DFT results

compound  symmetry  method  electric field gradient (EFG) Vzz at calcium nuclei [×10²¹ V/m²]  asymmetry parameter of the electric field gradient at Ca  magnitude of e²qQ/h at the Ca site [MHz]  highest nuclear quadrupole resonance frequency of calcium [MHz]  electric field gradient (EFG) Vzz at germanium nuclei [×10²¹ V/m²]  asymmetry parameter of the electric field gradient at Ge
Ca4GeSb  P4/mmm  r2SCAN  -0.91  0.52  0.896  0.187  0.79  0.00